Cs2Rb3KBr6 (C2/m) / r2SCAN+rVV10 / DOS effective mass m_d* of the conduction band 0.38 m_e / conduction band effective density of states N_c at room temperature 5.9e+18 cm^-3 / energy difference between the first and second conduction bands 0.80 eV / m_h* 4.1 m_e / m*_DOS,h 7.9 m_e / valence-band effective DOS at room temperature 5.5e+20 cm^-3
monoclinic NdYCrN4 (P2_1/m, monoclinic) / DFT-r2SCAN / DOS effective mass m_d* of the conduction band 2.9 m_e / conduction band effective density of states N_c at room temperature 1.2e+20 cm^-3 / energy difference between the first and second conduction bands 0.33 eV / m_h* 1.6 m_e / m*_DOS,h 3.0 m_e / valence-band effective DOS at room temperature 1.3e+20 cm^-3
orthorhombic CsLuBeSe3 (Cmcm, orthorhombic) / r2SCAN+rVV10 / DOS effective mass m_d* of the conduction band 0.70 m_e / conduction band effective density of states N_c at room temperature 1.5e+19 cm^-3 / energy difference between the first and second conduction bands 0.36 eV / m_h* 0.61 m_e / m*_DOS,h 1.2 m_e / valence-band effective DOS at room temperature 3.3e+19 cm^-3
ZrH2S (R3m) / DFT-r2SCAN / DOS effective mass m_d* of the conduction band 2.9 m_e / conduction band effective density of states N_c at room temperature 1.2e+20 cm^-3 / energy difference between the first and second conduction bands 0.00 eV / m_h* 0.23 m_e / m*_DOS,h 0.45 m_e / valence-band effective DOS at room temperature 7.5e+18 cm^-3
monoclinic CsPaOS2 (P2_1/m, monoclinic) / r2SCAN+rVV10 / DOS effective mass m_d* of the conduction band 23 m_e / conduction band effective density of states N_c at room temperature 2.7e+21 cm^-3 / energy difference between the first and second conduction bands 0.00 eV / m_h* 3.2 m_e / m*_DOS,h 3.5 m_e / valence-band effective DOS at room temperature 1.6e+20 cm^-3
Y3FeAlS7 (P63) / DFT-r2SCAN / DOS effective mass m_d* of the conduction band 7.0 m_e / conduction band effective density of states N_c at room temperature 4.7e+20 cm^-3 / spacing of the two lowest conduction bands in the spin channel of the CBM 0.20 eV / m_h* 4.2 m_e / m*_DOS,h 4.1 m_e / valence-band effective DOS at room temperature 2.1e+20 cm^-3
tetragonal Ag3Cl2F (I4/mmm, tetragonal) / DFT-r2SCAN / DOS effective mass m_d* of the conduction band 0.34 m_e / conduction band effective density of states N_c at room temperature 5e+18 cm^-3 / energy difference between the first and second conduction bands 2.29 eV / m_h* 0.84 m_e / m*_DOS,h 3.5 m_e / valence-band effective DOS at room temperature 1.6e+20 cm^-3
tetragonal LiThAsO (P4/nmm, tetragonal) / DFT-r2SCAN / DOS effective mass m_d* of the conduction band 0.75 m_e / conduction band effective density of states N_c at room temperature 1.6e+19 cm^-3 / energy difference between the first and second conduction bands 0.50 eV / m_h* 0.35 m_e / m*_DOS,h 0.91 m_e / valence-band effective DOS at room temperature 2.2e+19 cm^-3
cubic Ce3ThO8 (Pm-3m, cubic) / DFT-r2SCAN / DOS effective mass m_d* of the conduction band 28 m_e / conduction band effective density of states N_c at room temperature 3.8e+21 cm^-3 / energy difference between the first and second conduction bands 0.00 eV / m_h* 1.3 m_e / m*_DOS,h 2.7 m_e / valence-band effective DOS at room temperature 1.1e+20 cm^-3
rhombohedral NaLiCd2Cl6 (R3, rhombohedral) / DFT-r2SCAN / DOS effective mass m_d* of the conduction band 0.45 m_e / conduction band effective density of states N_c at room temperature 7.6e+18 cm^-3 / energy difference between the first and second conduction bands 2.80 eV / m_h* 4.5 m_e / m*_DOS,h 17 m_e / valence-band effective DOS at room temperature 1.7e+21 cm^-3
monoclinic C6H8AuN3 (C2/m, monoclinic) / r2SCAN+rVV10 / DOS effective mass m_d* of the conduction band 0.82 m_e / conduction band effective density of states N_c at room temperature 1.9e+19 cm^-3 / energy difference between the first and second conduction bands 1.12 eV / m_h* 0.40 m_e / m*_DOS,h 2.0 m_e / valence-band effective DOS at room temperature 6.9e+19 cm^-3
C2H12BI3N2 (P21/m) / r2SCAN+rVV10 / DOS effective mass m_d* of the conduction band 2.5 m_e / conduction band effective density of states N_c at room temperature 9.8e+19 cm^-3 / energy difference between the first and second conduction bands 0.00 eV / m_h* 0.31 m_e / m*_DOS,h 4.3 m_e / valence-band effective DOS at room temperature 2.2e+20 cm^-3
trigonal Rb3LiCr2Br9 (P-3m1, trigonal) / r2SCAN+U+rVV10 / DOS effective mass m_d* of the conduction band 0.51 m_e / conduction band effective density of states N_c at room temperature 9e+18 cm^-3 / spacing of the two lowest conduction bands in the spin channel of the CBM 0.22 eV / energy distance to the bottom of the conduction band of opposite spin 2.38 eV / m_h* 1.9 m_e / m*_DOS,h 2.5 m_e
monoclinic C10H8N2O2 (C2/c, monoclinic) / r2SCAN+rVV10 / DOS effective mass m_d* of the conduction band 11 m_e / conduction band effective density of states N_c at room temperature 9.2e+20 cm^-3 / energy difference between the first and second conduction bands 0.00 eV / m_h* 8.4 m_e / m*_DOS,h 14 m_e / valence-band effective DOS at room temperature 1.3e+21 cm^-3
TbFe3(BO3)4 (R32) / r2SCAN+U / DOS effective mass m_d* of the conduction band 20 m_e / conduction band effective density of states N_c at room temperature 2.3e+21 cm^-3 / spacing of the two lowest conduction bands in the spin channel of the CBM 0.00 eV / m_h* 3.6 m_e / m*_DOS,h 3.6 m_e / valence-band effective DOS at room temperature 1.7e+20 cm^-3
hexagonal CsMgI3 (P6_3/mmc, hexagonal) / r2SCAN+rVV10 / DOS effective mass m_d* of the conduction band 0.83 m_e / conduction band effective density of states N_c at room temperature 1.9e+19 cm^-3 / energy difference between the first and second conduction bands 0.46 eV / m_h* 1.0 m_e / m*_DOS,h 0.99 m_e / valence-band effective DOS at room temperature 2.5e+19 cm^-3
tetragonal FrRb3H4 (I4/mmm, tetragonal) / r2SCAN+rVV10 / DOS effective mass m_d* of the conduction band 0.79 m_e / conduction band effective density of states N_c at room temperature 1.8e+19 cm^-3 / energy difference between the first and second conduction bands 0.26 eV / m_h* 0.84 m_e / m*_DOS,h 1.3 m_e / valence-band effective DOS at room temperature 3.7e+19 cm^-3
FrMoF6 (Immm) / r2SCAN+U / DOS effective mass m_d* of the conduction band 18 m_e / conduction band effective density of states N_c at room temperature 1.9e+21 cm^-3 / spacing of the two lowest conduction bands in the spin channel of the CBM 0.00 eV / energy distance to the bottom of the conduction band of opposite spin 0.53 eV / m*_DOS,h 22 m_e / valence-band effective DOS at room temperature 2.7e+21 cm^-3
Cs4ReO5 (I4) / r2SCAN+rVV10 / DOS effective mass m_d* of the conduction band 7.9 m_e / conduction band effective density of states N_c at room temperature 5.5e+20 cm^-3 / spacing of the two lowest conduction bands in the spin channel of the CBM 0.00 eV / energy distance to the bottom of the conduction band of opposite spin 0.15 eV / m_h* 7.2 m_e / m*_DOS,h 4.4 m_e
tetragonal Sr2BiFeO6 (I4/m, tetragonal) / r2SCAN+U / DOS effective mass m_d* of the conduction band 0.62 m_e / conduction band effective density of states N_c at room temperature 1.2e+19 cm^-3 / spacing of the two lowest conduction bands in the spin channel of the CBM 1.03 eV / m_h* 0.90 m_e / m*_DOS,h 2.1 m_e / valence-band effective DOS at room temperature 7.8e+19 cm^-3
Sn4OS3 (Pmn21) / r2SCAN+rVV10 / DOS effective mass m_d* of the conduction band 1.0 m_e / conduction band effective density of states N_c at room temperature 2.5e+19 cm^-3 / energy difference between the first and second conduction bands 0.13 eV / m_h* 0.51 m_e / m*_DOS,h 0.98 m_e / valence-band effective DOS at room temperature 2.4e+19 cm^-3
monoclinic NiSn3(PO4)4 (Pm, monoclinic) / r2SCAN+U / DOS effective mass m_d* of the conduction band 1.1 m_e / conduction band effective density of states N_c at room temperature 2.8e+19 cm^-3 / spacing of the two lowest conduction bands in the spin channel of the CBM 0.41 eV / m_h* 2.0 m_e / m*_DOS,h 3.7 m_e / valence-band effective DOS at room temperature 1.8e+20 cm^-3
cubic Sr2MnZrO6 (Fm-3m, cubic) / r2SCAN+U / DOS effective mass m_d* of the conduction band 1.6 m_e / conduction band effective density of states N_c at room temperature 4.9e+19 cm^-3 / spacing of the two lowest conduction bands in the spin channel of the CBM 0.10 eV / m_h* 1.9 m_e / m*_DOS,h 4.0 m_e / valence-band effective DOS at room temperature 2e+20 cm^-3
Sr2ZnHfS5 (Cmc21) / DFT-r2SCAN / DOS effective mass m_d* of the conduction band 0.90 m_e / conduction band effective density of states N_c at room temperature 2.1e+19 cm^-3 / energy difference between the first and second conduction bands 0.27 eV / m_h* 1.0 m_e / m*_DOS,h 1.2 m_e / valence-band effective DOS at room temperature 3.1e+19 cm^-3